When Co(OH)2 (cobaltous hydroxide) in C2/m, monoclinic is calculated with r2SCAN, the net magnetic moment per formula unit is 0.00 μB. We ran r²SCANh on Sn16Zn15PdAs8P24 in P1, triclinic (remark: the magnetic order is undecided) and found that its total spin moment is 2.00 μB per formula unit. We ran r²SCAN+U on Mn2NiO6 in Pnnm, orthorhombic and found that its magnetic moment is 0.00 μB/formula unit. When SnAlWTi5O in Pmn21, orthorhombic is calculated with PBEsol, the total magnetic moment per formula unit is 0.00 μB. We ran r2SCAN on Mo2NaS4 in P2/c, monoclinic and found that its net moment is 0.00 μB/formula unit. When TaMg2B4 in P6/mmm, hexagonal is calculated with r2SCAN, the total magnetic moment is 0.00 μB per formula unit. When SiTeS in P21/c, monoclinic is calculated with HSE06, the magnetic moment is 0.00 μB/formula unit. When Ni7Nb in Fm-3m, cubic is calculated with PBEsol, the net magnetic moment per formula unit is 0.50 μB. When Fe2MnO2F4 in P42/mnm, tetragonal is calculated with HSE06+D3, the magnetic moment is 0.00 μB/formula unit. When GaCo4Mn2Si in R-3m, rhombohedral is calculated with r2SCAN, the magnetic moment per formula unit is 9.1 μB. We ran r2SCAN on epsilon-tetramanganese nitride and found that its total magnetic moment is 5.82 μB/formula unit. We ran HSE06 on InCr2Cl6 in P-31m, trigonal (remark: another spin order may be lower) and found that its magnetic moment is 7.00 μB per formula unit. When Pd4NiRu in Amm2, orthorhombic is calculated with r2SCAN (remark: another spin order may be lower), the magnetic moment per formula unit is 4.38 μB. We ran r2SCAN on Al3Mn2La in P6/mmm, hexagonal and found that its net moment per formula unit is 7.17 μB. We ran PBEsol on PtNi2 in Immm and found that its magnetic moment per formula unit is 1.67 μB. We ran HSE06 on SrCO3 in P21/m and found that its net magnetic moment is 0.00 μB per formula unit. We ran r2SCAN on MgFeC2O6 in R-3 (remark: other calculations of this phase find no net moment) and found that its total spin moment is 4.0 μB per formula unit. When LaMnIn5 in P4/mmm is calculated with AM05 (remark: other calculations of this phase find no net moment), the net magnetic moment is 2.68 μB per formula unit. When V3Mo3Ge2 in R32 is calculated with r2SCAN, the net magnetic moment per formula unit is 0.00 μB. When LuAgTe2 in R-3m is calculated with r²SCAN+rVV10, the net moment is 0.00 μB/formula unit. When Zn3CuZr2 in P6/mmm, hexagonal is calculated with PBE, the magnetic moment per formula unit is 0.00 μB. We ran r²SCAN+rVV10 on stannite-type HgCu2SiTe4 and found that its magnetic moment is 0.00 μB per formula unit. We ran HSE06 on tetragonal AgCsCl2 and found that its net magnetic moment per formula unit is 0.00 μB. We ran r2SCAN on TiMgN2 in Cm, monoclinic and found that its total magnetic moment is 0.00 μB/formula unit. When MnSbO4 in I41md is calculated with r²SCAN+U (remark: the magnetic order is undecided), the magnetic moment per formula unit is 4.00 μB. We ran PBE on Zr2Fe8Co13B6 in Fm-3m (remark: another spin order may be lower) and found that its total spin moment is 29.0 μB/formula unit. When Ir6GaPt2Cu3S16 in I-42m, tetragonal is calculated with HSE06, the total spin moment per formula unit is 0.00 μB. We ran LDA (VWN) on Mo3Mn5 in P4/mmm (remark: another spin order may be lower) and found that its total magnetic moment per formula unit is 4.53 μB. We ran r2SCAN on Mg3Se2S in Cc and found that its magnetic moment per formula unit is 0.00 μB. We ran r2SCAN on YCBr in C2/m, monoclinic and found that its net moment per formula unit is 0.00 μB. When SbBO3 in Pc, monoclinic is calculated with rev-vdW-DF2, the magnetic moment is 0.00 μB per formula unit. We ran r2SCAN on Hf2ZrCo2 in P4/mbm and found that its total magnetic moment per formula unit is 0.00 μB.